Ta5TiC3 [P3m1, No. 156] by MACE-MPA-0 (machine-learned potential) => V/N 13.7 Å³ per atom
Cd2OS [I-42d, No. 122] by r²SCAN shifted to the HSE06 gap => ordinary refractive index at 589 nm 2.46, c-axis refractive index at 589 nm 2.37
K3Er2TmO6 [C2/m, No. 12] by r²SCAN shifted to the HSE06 gap => RI (long-wavelength limit) 1.80, ε_∞ 3.24, index of refraction at 589 nm 1.83, birefringence Δn at long wavelengths 0.066, birefringence at a wavelength of 589 nm 0.071, V-number 44
Cu2CdSnTeSe3 [Cm], electrons by r²SCAN + spin-orbit coupling (remark: The undoped crystal's own electrons and holes change the coefficient by 10 μV/K or more up to 10¹⁸ per cm³ at 300 K, up to 10¹⁹ at 600 K and up to 10¹⁹ at 900 K, and the second set's often at heavier doping and lower temperature too. Those values hang on the gap, and on giving electrons and holes the same relaxation time. r2SCAN usually makes a gap too narrow. HSE06 gives these bands a gap of 0.53 eV) => Seebeck coefficient at 900 K and a carrier concentration of 1e+18 cm⁻³ -74 μV/K, Seebeck coefficient at 900 K and a carrier concentration of 1e+19 cm⁻³ -100 μV/K, Seebeck coefficient at 900 K and a carrier concentration of 1e+20 cm⁻³ -125 μV/K
InTe [R3m, No. 160], substitutional arsenic on the tellurium site, Wyck. 3a, frac. coords. 0 0 0.49, most defect-favoring growth limit by r²SCAN+rVV10 with HSE06 band edges => E_form (E_F at midgap) 0.36 eV
ZnBeTe2 [Pmn21, No. 31], p-type transport by HSE06 + spin-orbit coupling => Seebeck coefficient at room temperature and a carrier concentration of 1e+18 cm⁻³ 400 μV/K, Seebeck coefficient at room temperature and a carrier concentration of 1e+19 cm⁻³ 221 μV/K, Seebeck coefficient at room temperature and a carrier concentration of 1e+20 cm⁻³ 95 μV/K, Seebeck coefficient at room temperature and a carrier concentration of 1e+21 cm⁻³ 25 μV/K
C24H16N2 [P-1, No. 2] by r²SCAN+rVV10 => mean Bader effective charge Q_B of C 0.06 e, mean Bader effective charge Q_B of H 0.07 e, mean Bader effective charge Q_B of N -1.30 e
BaLaAgSe2S [Cmcm, No. 63], substitutional nitrogen on the selenium site, at the allowed chemical potentials that minimize its formation energy by r²SCAN+rVV10 with HSE06 band edges (remark: further charges may be stable) => E_form (E_F at midgap) 3.50 eV
RbCo3O6 [C2/m, No. 12], under biaxial strain of -2% in the (010) plane by GGA-PBEsol => longest O bond length in the first coordination shell 1.870 Å, out-of-plane strain normal to (010) 0.877 %
Ti8O13 [R-3, No. 148] by r²SCAN+U => magnetization M 0.00 Bohr magnetons per atom
HfNiRhPd [Pmmm] by r²SCAN => D(E_F) with spin-orbit interaction 0.59 per eV per atom
MnTiV4O14 [R-3, No. 148] by r²SCAN+U => bulk modulus B_0 29 GPa
Hf2TiO6 [Pbcn, No. 60] by r²SCAN => modulus of elasticity in shear 74 GPa, tensile modulus 194 GPa
AgInSe2 [R-3m, No. 166] by r²SCAN => ħω_p 1.21 eV, rms Fermi velocity ⟨v_F²⟩^(1/2) 2.88 ×10⁵ m/s, ρλ 109 ×10⁻¹⁶ Ω m², minimum plasma energy ħω_p 1.14 eV, maximum plasma energy ħω_p 1.33 eV, best-axis ρλ 89.5 ×10⁻¹⁶ Ω m²
ZrMo2O8 [P-3m1] by r²SCAN+rVV10 => calculated minimum direct band gap 3.67 eV
Ba2Mg5Ga3 [Ibam, No. 72] by r²SCAN => maximum ρλ over the transport axes 39.9 ×10⁻¹⁶ Ω m²